With r²SCAN with HSE06 band edges, we obtain for interstitial O in Rb2Li2SiO4 in P-1 a (+/0) level relative to the valence band maximum of 0.82 eV, a (+/0) level's depth below the conduction band minimum of 4.91 eV, a (0/−) level relative to the valence band maximum of 3.36 eV, a (0/−) level's depth below the conduction band minimum of 2.37 eV, a (−/2−) level relative to the valence band maximum of 3.78 eV and a (−/2−) level's depth below the conduction band minimum of 1.95 eV. With r2SCAN, we obtain for Co2NiRh3 in Cmmm a heat of formation of 0.02 eV/atom. With r²SCAN+rVV10, we obtain for monoclinic C16H12BrNO3 in P21 a N 2p PDOS per atom integrated over occupied states of 3.9, an occupied N 2p band center relative to the valence band maximum of -5.31 eV, a Br 4p PDOS per atom integrated over occupied states of 5.0 and an occupied Br 4p band center relative to the valence band maximum of -2.24 eV. With r2SCAN, we obtain for the (110) surface plane of scheelite-type KReO4 (top layer O, then O) a surface relaxation Δz of the outer O atoms (relative to the slab center, outward positive) of -0.07 Å. Calculations on MgZr2Pd2Zn2 in C2/m with r2SCAN yield an electric field gradient Vzz at Mg of 2.89 ×10²¹ V/m², an asymmetry parameter η of the Mg EFG tensor of 0.28, an abs(CQ) for Mg of 13.9 MHz, a highest zero-field quadrupole resonance frequency of the Mg nuclei of 4.11 MHz, an electric field gradient Vzz at Zr of -2.41 ×10²¹ V/m² and an asymmetry parameter η of the Zr EFG tensor of 0.48. With r²SCAN with HSE06 band edges, we obtain for a F_O center in triclinic Hf7ZrO16 in P-1 (Wyck. 2i, x/a = 0.24, y/b = 0.95, z/c = 0.36) (remark: further charges may be stable) a 300 K emission peak width (FWHM) for capture of a VBM hole by the 0 charge state of 0.61 eV. Calculations on GaF3 in R-3c with BEEF-vdW yield a computed E_gap of 4.67 eV. In experiments on GaF3 (R-3c), the band gap is 9.6 eV (rhombohedral). Calculations on Sc4Ru3Sn in R-3m with r2SCAN yield a bare conduction-electron plasma energy Ep of 3.79 eV, a lowest of the three principal unscreened plasma energies of 3.58 eV, a lowest plasmon frequency of 13.45 eV, a −Re(ε)/Im(ε) at a wavelength of 633 nm of 0.05, a solar absorptivity of the opaque material of 45 % and a daylight transmission at 10 nm thickness of 32 %. With r2SCAN, we obtain for trigonal CaZn2P2 in P-3m1 (T = 600 K) a cubic anharmonicity of the forces at classical thermal amplitudes as a percentage of the harmonic term of 30, a percentage contribution of four-phonon processes to the scattering of heat-carrying phonons of 13 and a coherences' conductivity κC as a percentage of total lattice thermal conductivity of 6. With r2SCAN, we obtain for YRh4GaSn2 in R-3m a L* value of 73, a color coordinate a* of 2, a CIELAB b* of -2 and a chroma in the CIE L*a*b* colour space of 3. With HSE06, we obtain for the (11-20) surface plane of hexagonal Ru5Pt in P-6m2 (6.8 Å thick layer) an electronic density of states near the Fermi level (within about 0.2 eV) of 0.810 states/eV per atom. With r²SCAN+rVV10, we obtain for monoclinic Sr3ScBi3 in C2/m a compression modulus of 31 GPa.